Computed values

Within r²SCAN with HSE06 band edges, Sr on the Sc site in O6 Sc2 Sr3 (No. 139) (in the growth that favours it most) is found to have a defect formation enthalpy with the Fermi energy at midgap of 1.34 eV.
Al1 Co1 Fe1 Ga1 Ni2 Ti2 (No. 25) was studied in r2SCAN, where its DOS near EF (about ±0.2 eV) equals 0.348 states/eV per atom, its degree of spin polarisation around EF equals 86.32 % and its maximum site-projected spin moment equals 1.347 Bohr magnetons.
Rh3 Ta2 (No. 43) was studied in r2SCAN, where its plasma frequency equals 2.34 eV, its rms band velocity at the Fermi level equals 2.22 ×10⁵ m/s, its product of resistivity and mean free path equals 21.3 ×10⁻¹⁶ Ω m², its ωp,min equals 1.92 eV, its largest intraband plasma frequency equals 2.55 eV and its product of bulk resistivity and mean free path (ρ0λ) along the optimal axis equals 17.5 ×10⁻¹⁶ Ω m².
Br4 Cd1 Nb1 (No. 12) was studied in LAK, where its DOS near EF (about ±0.2 eV) equals 0.616 states/eV per atom.
YPtAuGa2 (P4/nmm) was studied in r2SCAN, where its Fermi-level density of states equals 0.45 per eV per atom.
Fe1 Mn6 N2 Sn1 (No. 123) was studied in r2SCAN, where its mean Bader charge on manganese atoms equals 0.69 e, its mean Bader charge on iron atoms equals -0.26 e, its mean Bader charge on tin atoms equals -0.56 e and its mean Bader charge on nitrogen atoms equals -1.65 e.
Within r2SCAN, Ba1 Ca1 Pt2 Sn4 (No. 38) is found to have a worst-axis resistivity scaling figure of merit ρ0 × λ of 24.3 ×10⁻¹⁶ Ω m².
Within HSE06+D3(BJ), neutral Se on the Sn site (site 1 of 4) in S2 Se8 Sn4 Zr1 (No. 156) (45-atom cell) is found to have a calculated max. energy gap near EF of 1.015 eV and a calculated highest occupied to lowest unoccupied eigenvalue gap of 1.015 eV.